Calculated properties

- Y3BiO7 in Cmcm: r2SCAN meta-GGA E_above_hull 11 meV per atom, cohesive energy Ec 6.12 eV per atom, density 6.42 g/cc, formation enthalpy with spin-orbit coupling -2.944 eV per atom
- Co4InNi in P-6m2: DFT (PBEsol) lowest zone-center optical phonon frequency (negative if imaginary) 67.27 1/cm
- trigonal Fr2ZrH6 in P-3m1: r2SCAN meta-GGA E_f -0.13 eV per atom
- orthorhombic Ba2Ni2Au in Immm: r2SCAN meta-GGA small-sphere absorption in water over the 400–700 nm range 19 μm²/μm³, small-sphere absorption in water over the 700–1350 nm range 6.3 μm²/μm³
- Cu4Zn8Sn in I4/mmm: r2SCAN meta-GGA shear modulus μ 10.3 GPa, Young's modulus E 29.9 GPa, Poisson ratio 0.45, density 7.97 g/cc, bulk modulus (K) 102 GPa, universal anisotropy factor AU 15
- CaNiRuSi2 in I-4m2, on the lattice of CaPdRuSi2: HSE06 hybrid DFT lowest zone-center optical phonon frequency (negative if imaginary) 174.9 1/cm
- tetragonal Y2VPO8 in I-4m2, Ge substitutional on P (Ge_P), 1-in-4 replacement: HSE06 hybrid DFT (remark: doubtful: it includes the strain energy of another functional's geometry) substitution energy 6.18 eV
- tetragonal AgCuZnSnSe4 in I-4, Se vacancy (VSe), growth conditions most conducive to defect formation: r2SCAN+rVV10 with HSE06 band edges (remark: further charges may be stable) defect formation energy at the valence band maximum (q = 0) 1.56 eV
- tetragonal MgV2O4 in I4_1/a, (110) slab, outermost layer a half-occupied layer of Mg, subsurface V2O4, pattern: 2 of 2 that end so: r2SCAN+U filled surface-state level above Ev 0.30 eV, isotropic surface stress f (tensile positive) 0.9 N/m
- orthorhombic Mg2ZnO3 in Cmc2_1, O vacancy (VO), Wyckoff position 4a at (0, 0.33, 0.89), chemical potentials most favourable to the defect: r2SCAN with HSE06 band edges (remark: further charges may be stable) defect formation energy at the valence band maximum (q = +2) -2.39 eV, defect formation energy at the valence band maximum (q = +1) -0.39 eV, defect formation energy at the valence band maximum (q = 0) 1.88 eV
- hexagonal Zr4GaGeC2 in P-6m2: r2SCAN meta-GGA Zr–C nearest-neighbor distance 2.30 Å, Zr–Ge nearest-neighbor distance 2.90 Å, Zr–Ga nearest-neighbor distance 2.97 Å
- monoclinic Mg3Zn3S2Te2Se2 in Cm: r2SCAN meta-GGA average distance from Te to its 4 nearest neighbors 2.674 Å, average distance from Se to its 4 nearest neighbors 2.558 Å